compound & symmetry & method & magnetisation [T] \\
\hline
Eu2TeI2 & R-3m & r2SCAN+rVV10 & 0.82 \\